Calculations on L12 PtCu3 with DFT (LDA) yield a unit cell volume of 47.86 Å³ and a number of formula units Z of 1.
Calculations on YW4Cu3O12 (yttrium tungsten copper oxide) [Im-3] with r2SCAN+rVV10 yield a unit cell volume of 431.1 Å³, a number of formula units Z of 2 and a volume per atom of 10.78 Å³.
Calculations on AcThB2C2 [C2/m] with DFT-r2SCAN yield a unit cell volume of 406.3 Å³ and a number of formula units Z of 4.
With DFT-r2SCAN, we obtain for NaCa2PO [P4/mmm] a unit cell volume of 94.26 Å³, a number of formula units Z of 1 and a volume per atom of 18.85 Å³.
With DFT-r2SCAN, we obtain for the Ti-In compound Ti5In [P-62m] a unit cell volume (Z = 1) of 107.1 Å³.
Calculations on the Sm-Cu-In compound SmCu2In [Fm-3m] with SevenNet-0 (machine-learned potential) (remark: not the ground state) yield a unit cell volume (Z = 4) of 305.0 Å³.
With r2SCAN+D4+SOC, we obtain for La3LuS4TeSe [P1] a unit cell volume of 324.1 Å³ and a number of formula units Z of 1.
Calculations on Ga4GeP2Se [I-42m] with DFT-r2SCAN yield a unit cell volume (Z = 2) of 350.3 Å³.
With r2SCAN+rVV10, we obtain for ZrTiWS7 (zirconium titanium tungsten sulfide) [Pm] a unit cell volume (20 atoms) of 398.4 Å³.
Calculations on ZnFeAl2Te6 (zinc iron aluminum telluride) [R-3m] with r2SCAN+rVV10 yield a unit cell volume (hexagonal axes) of 852.6 Å³ and a number of formula units Z of 3.
With PET-OMat-S+D3(BJ) (machine-learned potential), we obtain for TiSnS4 (titanium tin sulfide) [P-3m1] a unit cell volume (Z = 1) of 123.1 Å³.
With DFT-r2SCAN, we obtain for the W-Ru compound WRu3 [P63/mmc] a unit cell volume of 112.4 Å³ and a number of formula units Z of 2.
Calculations on the La-Mg-Ir-Pt compound La3Mg3IrPt2 [P-62m] with DFT-r2SCAN yield a unit cell volume of 209.5 Å³ and a number of formula units Z of 1.
Calculations on Pd6HfGe4 (palladium hafnium germanide) [P-6m2] with DFT-PBEsol yield a unit cell volume of 171.4 Å³ and a number of atoms in the cell of 11.
With DFT-r2SCAN, we obtain for r-boron monosulfide a unit cell volume (hexagonal axes, Z = 6) of 173.8 Å³.
With DFT-r2SCAN, we obtain for Ca3Ir2Zn3 [Cmcm] a unit cell volume (Z = 4) of 681.0 Å³ and a volume per atom of 21.28 Å³.
Calculations on Sc3In2AlN6 (scandium indium aluminum nitride) [C2/m] with SevenNet-0+D3(BJ) (machine-learned potential) yield a unit cell volume of 268.6 Å³ and a number of formula units Z of 2.
Calculations on the Ta-W-Ru compound TaW4Ru4 [I4/mmm] with DFT-r2SCAN yield a unit cell volume (18 atoms) of 276.5 Å³.
With DFT-r2SCAN, we obtain for Ge3Si4C3 [Cm] a unit cell volume (20 atoms) of 285.7 Å³ and a volume per atom of 14.28 Å³.
With DFT-PBEsol, we obtain for LaBC [I4mm] a unit cell volume (6 atoms) of 107.7 Å³.
With AM05, we obtain for the La-Pd-Ag compound LaPdAg2 [R3m] a unit cell volume (hexagonal axes, 12 atoms) of 259.1 Å³.
Calculations on GeSiCSn [P3m1] with rev-vdW-DF2 yield a unit cell volume of 75.62 Å³, a number of formula units Z of 1 and a volume per atom of 18.90 Å³.
Calculations on TiO2 [P3121] with rigid-ion Morse (force field) yield a unit cell volume (Z = 3) of 172.7 Å³.
Calculations on CuAlO2 [I-42d] with DFT-PBE yield a unit cell volume of 182.4 Å³ and a number of formula units Z of 4.
With MACE-MPA-0 (machine-learned potential), we obtain for the Ti-Ag-Al compound Ti2Ag3Al3 [Pmmm] a unit cell volume of 132.4 Å³ and a number of formula units Z of 1.
With DFT-PBEsol, we obtain for TiPtSiP [P4/nmm] a unit cell volume of 116.5 Å³, a number of formula units Z of 2 and a volume per atom of 14.56 Å³.
With r2SCAN+U, we obtain for AuVF7 [P1] a unit cell volume of 135.4 Å³ and a number of atoms in the cell of 9.
Calculations on LiSr2NS [P4/mmm] with WC yield a unit cell volume (Z = 1) of 100.9 Å³ and a volume per atom of 20.18 Å³.
Calculations on Na3RuO4 (sodium ruthenium oxide) [C2/m] with DFT-r2SCAN yield a unit cell volume of 746.2 Å³ and a number of atoms in the cell of 64.
With DFT-PBEsol, we obtain for the Sc-Cu-Zn compound ScCuZn2 [Fm-3m] a unit cell volume (16 atoms) of 233.4 Å³.
With DFT-r2SCAN, we obtain for CsSn2Br5 (cesium tin bromide) [I4/mcm] a unit cell volume (Z = 4) of 1148 Å³.
Calculations on SrRuFeP2 (strontium ruthenium iron phosphide) [I-4m2] with WC yield a unit cell volume (Z = 2) of 170.5 Å³ and a volume per atom of 17.05 Å³.